Computed values

[DFT (r2SCAN)] LaAu₂(SO₄)₄ in C2/m, temp. 300 K: lattice thermal conductivity = 2.0 W/(m K), isotopically pure lattice thermal conductivity = 2.0 W/(m K), lattice thermal conductivity in 100 nm grains = 1.6 W/(m K), lattice thermal diffusivity = 1.1 mm²/s, isochoric heat capacity = 1.82 MJ/(m³ K), heat capacity weighted anharmonic linewidth percent of frequency = 2.4
[r²SCAN+rVV10] Ba₃YScS₆ in R3̄c: field gradient Vzz (Ba) = 5.64 ×10²¹ V/m², field gradient's asymmetry (Ba) = 0.01, quadrupole coupling size (Ba) = 32.2 MHz, highest NQR line (Ba) = 16.1 MHz, field gradient Vzz (Y) = -8.88 ×10²¹ V/m², field gradient's asymmetry (Y) = 0.00
[r²SCAN+rVV10] magnesium(0001) bonded to Si-terminated titanium silicon carbide (0001): work of separation = 1.95 J/m², work of adhesion (at most twice the metal's surface energy) = 1.33 J/m², contact angle = 0 degrees, spacing = 2.19 Å
[rSCAN] InGa₂AsSb₂ in P3m1, -3% biaxial strain parallel to (101̄0): density of states within about 0.2 eV of the Fermi level = 0.042 states/eV per atom
[DFT (r2SCAN)] Cu₇ZnSi₂ in I4/mmm: width of hyperbolic range = 0.00 eV, mean interband ε2 from 800 to 2500 nm = 39
[DFT (r2SCAN)] Ir₂FeAl in Fm3̄m: density = 14.34 g/cm³, energy above competing phases = 20 meV/atom, cohesive energy = 6.24 eV/atom, states at Fermi level = 0.50 per eV per atom
[r²SCAN+rVV10] Sn₃Te₂I₂ in C2/m: electron mass (along b) = 0.18 m_e, electron mass (normal to the bc plane) = 0.31 m_e, electron mass (along c) = 1.4 m_e
[r²SCAN+U+rVV10] V₂ICl₅ in P1: field gradient Vzz (I) = -31.1 ×10²¹ V/m², field gradient's asymmetry (I) = 0.69, quadrupole coupling size (I) = 517 MHz, highest NQR line (I) = 144 MHz
[hybrid DFT (HSE06)] InMnO3 in P63/mmc, at 3 GPa: volume = 11.4 Å³/atom
[DFT (r2SCAN)] YMgCu₂Ge₂ in P3̄m1: field gradient Vzz (Cu) = 3.26 ×10²¹ V/m², field gradient's asymmetry (Cu) = 0.00, quadrupole coupling size (Cu) = 17.3 MHz, highest NQR line (Cu) = 8.67 MHz, field gradient Vzz (Ge) = 7.87 ×10²¹ V/m², field gradient's asymmetry (Ge) = 0.00
[r²SCAN+rVV10] amorphous 78.8HfO₂·17.6SiO₂·3.6Al₂O₃ (remark: a learned potential made the glass): mean Born charge (Al) = 2.97 e, mean Born charge (Hf) = 4.87 e, mean Born charge (O) = -2.30 e, mean Born charge (Si) = 3.54 e
[r²SCAN+rVV10 shifted to the HSE06 gap] K₃USe₄ in P2/c: calculated onset above band gap = 0.17 eV, onset of direct absorption at 10 per μm = 2.60 eV, direct absorption at 589 nm = 0.00 per μm, efficiency of an ideal solar cell 0.5 μm thick by direct absorption = 14.4 %